First-principles data

compound  space group  system  theory  remark  result
Ge2 Pd1 Pt5 Si1  Pm  -  DFT-PBE  -  electronic DOS in a window of about ±0.2 eV centered on the Fermi energy 0.233 states/eV per atom
Ag1 Au3  Pm-3m  on the lattice of CuAu3  WC  doubtful  electronic DOS in a window of about ±0.2 eV centered on the Fermi energy 0.243 states/eV per atom
Al1 Ta1  -  (110)-oriented slab, about 12 Å thick ({100} on the underlying cubic axes)  DFT (LDA)  -  electronic DOS in a window of about ±0.2 eV centered on the Fermi energy 0.554 states/eV per atom
Au1 Cu1 In2  P-3m1  -  RPBE  -  electronic DOS in a window of about ±0.2 eV centered on the Fermi energy 0.430 states/eV per atom; average Fermi velocity 9.978 10⁵ m/s